Computed values

Formula & Space group & Functional & Total magnetic moment per atom [μ_B/atom] \\
\hline
Cl9 Ni2 Rb3 & P2/c & r²SCAN & 0.14 \\
MgZr3Co4 & C2/m & SOGGA & 0.27 \\
Zr2CuGe & P21/m & r²SCAN & 0.09 \\
Ge4 Pt3 V1 Y2 & P-4m2 & r²SCAN & 0.00 \\
Fe1 Mn2 Ni2 Pt1 & P4mm & DFT-LDA & 1.90 \\
Co2 Mg1 Ti1 & Fm-3m & r²SCAN & 0.00 \\
Pa1 S6 Tl2 U2 & C2/m & r²SCAN+rVV10 & 0.00 \\
Al2 Fe1 Ir1 & Fm-3m & r²SCAN & 0.00 \\